DFT results

DFT-r2SCAN gives ThHfCo<sub>2</sub>H<sub>6</sub> (space group R-3m, #166) a net magnetic moment μ of 0.2 Bohr magnetons per atom. HSE06 + spin-orbit coupling gives p-type transport in Mg<sub>3</sub>ZnO<sub>4</sub> (space group Pm-3m, #221) a thermopower at 300 K for a doping level of 1e+18 cm⁻³ of 688 μV K⁻¹, a thermopower at 300 K for a doping level of 1e+19 cm⁻³ of 489 μV K⁻¹, a thermopower at 300 K for a doping level of 1e+20 cm⁻³ of 291 μV K⁻¹ and a thermopower at 300 K for a doping level of 1e+21 cm⁻³ of 98 μV K⁻¹. DFT-r2SCAN gives La<sub>2</sub>AgIn<sub>8</sub> (space group P4/mmm, #123) a density of states at the Fermi level of 0.42 per eV per atom. MACE-MPA-0 (machine-learned potential) gives TlPtF<sub>3</sub> (space group Pm-3m, #221) a bulk modulus B of 79 GPa. r2SCAN+rVV10 predicts that Na2LaAcS4 (space group P2/m) has a ΔH<sub>f</sub> of -2.1 eV/atom. PET-OMAD-S (machine-learned potential) gives Au<sub>2</sub>Pd<sub>3</sub>Sn<sub>2</sub> (space group C2/m, #12) an average volume per atom of 17 Å³/atom. DFT-PBEsol predicts that Pb3SnS2Se2 (space group Pmm2) (+0.5% uniaxial strain along [100]) has an average volume per atom of 27 Å³/atom. PBEsol+DMFT predicts that hexagonal nickel nitride has a maximum long-time d-shell magnetic moment in the paramagnetic phase of 0.095 μ_B, a highest instantaneous on-site magnetic moment of the d electrons of 1.072 μ_B and a mass enhancement factor of 1.536. r2SCAN+rVV10 predicts that ZnMnGa<sub>4</sub>Se<sub>8</sub> (space group C2, #5) (at 600 K) has a κ<sub>L</sub> ∥ a (within one 100 nm grain) of 1.8 W/(m K), an intragrain lattice thermal conductivity along b for a grain size of 100 nm of 2.4 W/(m K) and a lattice thermal conductivity κ<sub>L</sub> of an individual 100 nm crystallite along the c axis of 1.7 W/(m K). PET-OMat-S (machine-learned potential) predicts that CdHgZn<sub>2</sub>S<sub>4</sub> (space group Ama2, #40) has a shear sound speed (polycrystalline) of 2.152 km/s and a Debye temperature derived from elastic moduli of 251.6 K. r2SCAN with HSE06 band edges gives a missing strontium atom (v<sub>Sr</sub>) in strontium titanate (space group R-3c, #167) (in the growth that favours it most) (remark: further charges may be stable; By its imaginary polar vibration the perfect crystal would distort at 0 K, and these numbers are for the undistorted form) a formation energy E<sub>f</sub> of the defect with charge +2 for a Fermi level at the top of the valence band of 2.53 eV, a formation energy E<sub>f</sub> of the defect with charge +1 for a Fermi level at the top of the valence band of 3.10 eV, a formation energy E<sub>f</sub> of the defect with charge 0 for a Fermi level at the top of the valence band of 3.90 eV and a formation energy E<sub>f</sub> of the defect with charge -2 for a Fermi level at the top of the valence band of 4.61 eV. DFT-r2SCAN gives Rb<sub>3</sub>AcU<sub>2</sub>O<sub>9</sub> (space group P-3m1, #164) an electron DOS effective mass of 25 m_e, an effective conduction band density of states (300 K) of 3.2e+21 cm⁻³, a ΔE to next CB of 0.00 eV, a hole effective mass m<sub>p</sub>* of 1.0 m_e, a hole density-of-states effective mass of 2.5 m_e and an effective valence band density of states (300 K) of 1e+20 cm⁻³. r2SCAN with HSE06 band edges predicts that sulfur on the boron site (S<sub>B</sub>) in Cu<sub>2</sub>B<sub>2</sub>SeS<sub>3</sub> (space group C2, #5) (in the growth that favours it most) (remark: further charges may be stable) has a defect formation energy with E<sub>F</sub> halfway between the VBM and CBM of 3.84 eV. DFT-r2SCAN predicts that U<sub>3</sub>B<sub>2</sub>C<sub>4</sub> (space group Immm, #71) has an electric field gradient V<sub>zz</sub> at B of 1.05 ×10²¹ V/m², an asymmetry parameter of the electric field gradient at B of 0.16, a magnitude of e²qQ/h at the B site of 1.03 MHz, a highest B NQR frequency of 0.517 MHz, an electric field gradient V<sub>zz</sub> at C of -0.95 ×10²¹ V/m² and an asymmetry parameter of the electric field gradient at C of 0.10. DFT-r2SCAN gives α-Zr<sub>5</sub>Si<sub>4</sub> an average vibrational frequency of the zirconium atoms of 176 cm^-1 and an average vibrational frequency of the silicon atoms of 303 cm^-1. r2SCAN+rVV10 predicts that GdBi (space group Fm-3m) has a bulk modulus B of 58 GPa. r2SCAN+rVV10 predicts that C16H15AgN4O3S (space group P-1) has a C<sub>45</sub> of 2.8 GPa, a C<sub>46</sub> of 0.9 GPa and a C<sub>56</sub> of 0.5 GPa. r2SCAN+rVV10 gives amorphous Ge<sub>42</sub>Sb<sub>24</sub>Se<sub>23</sub>Te<sub>11</sub> (remark: a learned potential made the glass; this method failed its lab check; its conductivities tend to be low) an Allen–Feldman κ at 100 K of 0.158 W/(m K), an Allen–Feldman κ at 150 K of 0.167 W/(m K), an Allen–Feldman κ at 200 K of 0.171 W/(m K), an Allen–Feldman κ at 250 K of 0.173 W/(m K), an Allen–Feldman κ at 400 K of 0.175 W/(m K) and an Allen–Feldman κ at 500 K of 0.175 W/(m K). MACE-MPA-0 (machine-learned potential) gives Pb<sub>2</sub>ZnSeS<sub>2</sub> (space group C2/c, #15) (on the lattice of Pb2SnSeS2) a lowest q = 0 optical phonon frequency ν<sub>opt</sub> (minus sign if imaginary) of -144.4 cm^-1. r2SCAN with HSE06 band edges gives zinc-site aluminum (Al<sub>Zn</sub>) in LiZn(CO<sub>3</sub>)(OH) (space group Pmn2<sub>1</sub>, #31) (remark: further charges may be stable) a zero-phonon line energy E<sub>ZPL</sub> for capture of a hole by the defect with charge 0 of 3.85 eV, an E<sub>rel</sub> (h⁺ capture at q = 0) of 2.60 eV, an average phonon energy ⟨ħω⟩ for hole trapping at a defect of charge 0 of 102 meV, a lower-bound Huang-Rhys factor for capture of a hole by the defect with charge 0 of 25.5 and an emission peak energy for radiative hole capture in charge state 0 of 1.25 eV. DFT-r2SCAN gives Ba3Sr4Au4 (space group Immm) a closest Sr–Au contact distance of 3.26 Å and a closest Ba–Au contact distance of 3.51 Å. r2SCAN + spin-orbit coupling gives Ba<sub>8</sub>As<sub>5</sub>F (space group I-4, #82) (remark: The undoped crystal's own electrons and holes change the coefficient by 10 μV/K or more up to 10¹⁸ per cm³ at 900 K, and the second set's often at heavier doping and lower temperature too. Those values hang on the gap, and on giving electrons and holes the same relaxation time. r2SCAN usually makes a gap too narrow. HSE06 gives these bands a gap of 1.40 eV) a 600 K thermoelectric power (TEP) without doping of -378 μV K⁻¹ and a 900 K thermoelectric power (TEP) without doping of -357 μV K⁻¹. DFT-r2SCAN gives Y8CO4N3 (space group R-3m) a VLT (10 nm film) of 89 %, a hyperbolic bandwidth of 0.00 eV and an average imaginary part of the interband relative permittivity (800–2500 nm) of 0.57. DFT-r2SCAN predicts that the (10-10) surface of ZrMn6Sn6 (space group P6/mmm) (ending in 2 Sn over 4 Mn and, on the other side, ending in ZrMn2Sn2 over 2 Sn) has an averaged surface energy E<sub>surf</sub> of 1.00 J m-2 and a half the trace of the mean surface stress tensor (tensile positive) of 0.9 N/m. r2SCAN+U predicts that Sr2Mn2SnO8 (space group C2/m) has a C<sub>44</sub> of 65.4 GPa, a C<sub>55</sub> of 73.7 GPa, a C<sub>66</sub> of 19.4 GPa, a C<sub>15</sub> of -2.7 GPa, a C<sub>25</sub> of 3.4 GPa and a C<sub>35</sub> of -6.0 GPa. r2SCAN+rVV10 shifted to the HSE06 gap gives Mg<sub>5</sub>TeSe<sub>4</sub> (space group I-4m2, #119) a n<sub>∞</sub> of 2.14, a high-frequency dielectric constant ε<sub>∞</sub> of 4.57, a real part of the complex refractive index at 589 nm of 2.23, a birefringence Δn at long wavelengths of 0.008, a birefringence value (Δn) at λ = 589 nm of 0.011 and a V-number of 16. DFT-r2SCAN gives NaZnAlS<sub>3</sub> (space group Cc, #9) a hydrostatic piezoelectric charge coefficient of 1.6 pC/N, a highest piezoelectric charge constant in shear of 13.7 pC/N, a largest squared coupling factor of the thickness-shear mode of 6.6 % and a clamped-film sensing figure of merit of 6.5 GV/m. DFT-r2SCAN gives lithium digermanate (space group Ccc2, #37) an energy above hull (E<sub>hull</sub>) of 26 meV/atom, a cohesive energy of 4.79 eV/atom and a crystal density of 3.52 g/cm3. DFT-r2SCAN gives Hf2Zn3Al (space group Fmmm) a Hf 5d contribution to N(E<sub>F</sub>) in states per eV per Hf atom of 0.88, a Zn 3d contribution to N(E<sub>F</sub>) in states per eV per Zn atom of 0.017 and an Al 3p contribution to N(E<sub>F</sub>) in states per eV per Al atom of 0.15. TASK gives Cd<sub>5</sub>HgO<sub>6</sub> (space group C2/m, #12) (+1.6% biaxial strain in the (001) plane) (remark: doubtful: so small a gap may close between the k-points) an optical transition energy (median) of 5.969 eV. DFT-r2SCAN gives MgTiRh<sub>4</sub>Zn<sub>2</sub> (space group P4/mmm, #123) a u<sub>rms</sub> of Mg along c at 298 K of 0.075 Å, a r.m.s. amplitude of thermal vibration of Mg transverse to the c-axis at T = 298 K of 0.076 Å, a u<sub>rms</sub> of Ti along c at 298 K of 0.073 Å, a r.m.s. amplitude of thermal vibration of Ti transverse to the c-axis at T = 298 K of 0.072 Å, a u<sub>rms</sub> of Rh along c at 298 K of 0.067 Å and a r.m.s. amplitude of thermal vibration of Rh transverse to the c-axis at T = 298 K of 0.067 Å. r2SCAN+rVV10 predicts that FeNb<sub>2</sub>S<sub>4</sub> (space group P-3m1, #164) has a ΔH<sub>f</sub> of -1.1 eV/atom.